Simulation summary

L12 Ti3Al [Pm-3m] by LDA -> unit cell volume 61.92 Å³, number of formula units Z 1
TaCo [Pm-3m] by LDA (remark: not the ground state; doubtful) -> unit cell volume (Z = 1) 26.93 Å³, volume per atom 13.46 Å³